{"formula": "Cs2PbI2F2", "sg": "I4/mmm, no. 139", "xc": "r2SCAN+rVV10", "total spin moment [μB per formula unit]": 0.00}
{"formula": "PbLa2ThW4O14", "sg": "C2/m, no. 12", "xc": "r2SCAN+U", "net moment [μB per formula unit]": 8.00}
{"formula": "Bi3S4", "sg": "R-3m, no. 166", "xc": "DFT-r2SCAN", "magnetic moment per formula unit [μB]": 0.00}
{"formula": "ZrOSCl6", "sg": "P-1, no. 2", "xc": "r2SCAN+rVV10", "total magnetic moment [μB/formula unit]": 0.00}
{"formula": "calcium pyroniobate (Ca2Nb2O7)", "sg": "P2_1/c, no. 14", "xc": "DFT-r2SCAN", "net magnetic moment [μB/formula unit]": 0.00}
{"formula": "AgRu", "sg": "P4/mmm, no. 123", "xc": "DFT-PBEsol", "magnetic moment [μB per formula unit]": 0.00}
{"formula": "Rb2HfO2(O2)", "sg": "C2/c, no. 15", "xc": "DFT-r2SCAN", "net moment [μB per formula unit]": 0.00}
{"formula": "BaSnN2", "sg": "Cmce, no. 64", "xc": "r2SCAN+rVV10", "total spin moment per formula unit [μB]": 0.00}
{"formula": "Mn2Co5Si", "sg": "Pbam, no. 55", "xc": "vdW-DF2", "remark": "doubtful: the result may owe much to the strain of another method's geometry; another spin order may be lower", "magnetic moment [μB/formula unit]": 10.59}
{"formula": "HgCd3", "sg": "Pm-3m", "xc": "DFT-r2SCAN", "magnetic moment [μB per formula unit]": 0.00}
{"formula": "Al(NH2)F2", "sg": "Cc, no. 9", "xc": "vdW-DF3-opt2", "net moment [μB/formula unit]": 0.00}
{"formula": "MnNiInSn", "sg": "F-43m", "xc": "MS2", "remark": "another spin order may be lower", "total magnetic moment [μB/formula unit]": 4.07}
{"formula": "LiCaCu3Ru3O12", "sg": "R-3", "xc": "r2SCAN+U", "net moment per formula unit [μB]": 5.97}
{"formula": "MgNi3V4O12", "sg": "C2/m, no. 12", "xc": "DFT-r2SCAN", "remark": "another spin order may be lower", "net moment per formula unit [μB]": 2.12}
{"formula": "Co2PtGe", "sg": "I-4m2", "xc": "DFT-r2SCAN", "magnetic moment [μB/formula unit]": 2.71}
{"formula": "Ta2FeH2", "sg": "I4/mmm, no. 139", "xc": "DFT-r2SCAN", "magnetic moment [μB per formula unit]": 0.00}